Simulation summary

r2SCAN+rVV10 predicts that MgHg₂Se₂S [Cmc2₁, no. 36] has a cell volume V of 640.8 Å³ and a number of formula units Z of 4.
PET-OMat-S (machine-learned potential) gives Fe₁₂GaSn [P2/m, no. 10] a volume of the unit cell of 171.6 Å³ and a number of formula units Z of 1.
hybrid DFT (HSE06) predicts that Ag₂ZnGeS₂Se₂ [Fmm2, no. 42] has a unit cell volume of 747.5 Å³ and a number of atoms in the cell of 32.
DFT (r2SCAN) gives Pb₄Ir₃WO₁₄ [R3̄m, no. 166] a volume of the unit cell (hexagonal axes, Z = 3) of 844.8 Å³ and a volume per atom of 12.80 Å³.
DFT (r2SCAN) predicts that Nb₇W₅ [Cmmm, no. 65] has a volume of the unit cell of 408.1 Å³, a number of atoms in the cell of 24 and a volume per atom of 17.00 Å³.
DFT (r2SCAN) gives ZrTa3C4 [R-3m] a volume of the unit cell (hexagonal axes, 24 atoms) of 276.7 Å³.
DFT (r2SCAN) predicts that Ti₂V₃C₄ [C2/m, no. 12] has a unit cell volume of 184.7 Å³ and a number of atoms in the cell of 18.
MACE-MPA-0 (machine-learned potential) predicts that BaHfGe [P4/nmm, no. 129] has a cell volume V of 209.3 Å³ and a number of atoms in the cell of 6.
DFT (r2SCAN) gives MgPt₆Al₈ [R3̄, no. 148] a unit-cell volume (hexagonal axes) of 727.2 Å³ and a number of formula units Z of 3.
DFT (r2SCAN) predicts that NaMgPb [P4/nmm, no. 129] has a unit cell volume of 167.3 Å³ and a number of atoms in the cell of 6.
HSE12 gives MoGa [Cmcm, no. 63] a unit cell volume (Z = 4) of 119.0 Å³.
DFT (r2SCAN) predicts that Ca₂PdAl₆ [P3̄m1, no. 164] has a cell volume V (9 atoms) of 176.4 Å³.
r2SCAN+rVV10 gives HoAl3Cl12 [P3112] a unit cell volume (Z = 3) of 1411 Å³ and a volume per atom of 29.39 Å³.
r2SCAN+rVV10 gives ThO(CO3) [Amm2] a volume of the conventional unit cell (Z = 2) of 140.0 Å³.
DFT (r2SCAN) gives Cs₃IrO₅ [I4/mcm, no. 140] a cell volume V of 845.3 Å³ and a number of formula units Z of 4.
r2SCAN+D4 predicts that Rb₃TeF [Pm3̄m, no. 221] has a unit cell volume of 167.1 Å³, a number of atoms in the cell of 5 and a volume per atom of 33.42 Å³.
r2SCAN+rVV10 predicts that Rb2O [P-3m1] has a unit-cell volume (3 atoms) of 84.15 Å³.
PET-MAD-S 1.6 (machine-learned potential) gives W₅Mo₂ [I4/mmm, no. 139] a volume of the unit cell of 222.8 Å³ and a number of formula units Z of 2.
HSEsol gives LaPdGa2Si [Imm2] a unit-cell volume of 184.4 Å³ and a number of atoms in the cell of 10.
DFT (r2SCAN) gives Pb₄MgS₃Se₂ [I4mm, no. 107] a unit cell volume of 527.0 Å³ and a number of atoms in the cell of 20.
hybrid DFT (HSE06) gives Ta₃W₂Ti [Cmm2, no. 35] a unit-cell volume (12 atoms) of 205.1 Å³.
r2SCAN+rVV10 predicts that MnFe₂ZnN [P4/mmm, no. 123] has a cell volume (5 atoms) of 56.58 Å³ and a volume per atom of 11.32 Å³.
DFT (PBEsol) predicts that BaSrGa₂Al₂ [P4mm, no. 99] has a conventional cell volume (6 atoms) of 153.2 Å³.
PW91 predicts that MgSnN₂ [I4̄2d, no. 122] has a unit-cell volume of 227.7 Å³, a number of formula units Z of 4 and a volume per atom of 14.23 Å³.
DFT (PBEsol) predicts that Cu3Au2AgPb2 [Amm2] has a volume of the unit cell (Z = 2) of 293.4 Å³.
PBE+D3(BJ) gives Janus PtSSe [P3m1, no. 156] a conventional cell volume (3 atoms) of 55.19 Å³.
r2SCAN+rVV10 gives RbZnPuTe₃ [Cmcm, no. 63] a conventional cell volume (24 atoms) of 835.7 Å³ and a volume per atom of 34.82 Å³.
MACE-MPA-0 (machine-learned potential) predicts that antiperovskite CdCNi₃ has a cell volume of 57.34 Å³, a number of formula units Z of 1 and a volume per atom of 11.47 Å³.
DFT (r2SCAN) gives LuMo6Se8 [R-3] a volume of the unit cell (hexagonal axes) of 916.2 Å³, a number of atoms in the cell of 45 and a volume per atom of 20.36 Å³.
EAM (force field) predicts that Ag₅Au₃Al₆ [Amm2, no. 38] has a cell volume (Z = 2) of 486.5 Å³.
DFT (LDA) predicts that Ge4Te3Se [Pm-3m] has a volume of the unit cell of 197.4 Å³, a number of formula units Z of 1 and a volume per atom of 24.67 Å³.
PET-OMat-S (machine-learned potential) gives Ag₄Cu [P4/nmm, no. 129] a conventional cell volume (Z = 2) of 166.1 Å³ and a volume per atom of 16.61 Å³.